Simulation summary

We ran r²SCAN on Fe6 Pd5 Pt1 (#71) and found that its magnetisation μ<sub>0M</sub> is 1.49 T and its spin polarization ratio at the Fermi level is -60 %.
When F6 Mo1 Na1 Sn1 (#163) is calculated with r2SCAN+U, the magnetisation μ<sub>0M</sub> is 0.25 T.
We ran r²SCAN on Cr1 N1 Pt1 V2 (#123) and found that its magnetisation μ<sub>0M</sub> is 0.003 T and its spin polarization ratio at the Fermi level is -38 %.
When Co1 V3 Zr2 (#38) is calculated with r²SCAN, the magnetisation μ<sub>0M</sub> is 0.030 T and the spin polarization ratio at the Fermi level is 7 %.
When Ce1 Eu1 F6 (#38) is calculated with r²SCAN, the magnetisation μ<sub>0M</sub> is 0.77 T and the spin polarization ratio at the Fermi level is 100 %.
When Ag2 Co1 La4 (#12) is calculated with r²SCAN, the magnetisation μ<sub>0M</sub> is 0.058 T and the spin polarization ratio at the Fermi level is 15 %.
When Au5 Mn1 Pd12 (#12) is calculated with r²SCAN, the magnetisation μ<sub>0M</sub> is 0.28 T and the spin polarization ratio at the Fermi level is -54 %.
We ran r²SCAN on YCo2P2 (P4/nmm) and found that its magnetisation μ<sub>0M</sub> is 0.11 T and its spin polarization ratio at the Fermi level is -5 %.
When Br8 Mn2 Sr1 Tl1 (#147) is calculated with r2SCAN+U+rVV10, the magnetisation μ<sub>0M</sub> is 0.26 T and the spin polarization ratio at the Fermi level is 100 %.
We ran r²SCAN on Fe2 Ir1 Si1 (#99) and found that its magnetisation μ<sub>0M</sub> is 1.21 T and its spin polarization ratio at the Fermi level is 12 %.
When Fr3CoCl5 (I4/mcm) is calculated with r2SCAN+U+rVV10, the magnetisation μ<sub>0M</sub> is 0.11 T.
We ran r²SCAN on hexagonal Laves phase PuOs<sub>2</sub> and found that its magnetisation μ<sub>0M</sub> is 0.88 T and its spin polarization ratio at the Fermi level is 27 %.
When I6 Li1 Mn1 Tl2 (#2) is calculated with r2SCAN+U+rVV10, the magnetisation μ<sub>0M</sub> is 0.13 T and the spin polarization ratio at the Fermi level is 85 %.
We ran r2SCAN+U on Sr3FeSn2O9 (P-3m1) and found that its magnetisation μ<sub>0M</sub> is 0.24 T and its spin polarization ratio at the Fermi level is 100 %.
We ran r²SCAN on CoPd2Au (P4/mmm) and found that its magnetisation μ<sub>0M</sub> is 0.52 T and its spin polarization ratio at the Fermi level is -66 %.
We ran r²SCAN on Ag3 Cr2 O8 (#64) and found that its magnetisation μ<sub>0M</sub> is 0.063 T and its spin polarization ratio at the Fermi level is -54 %.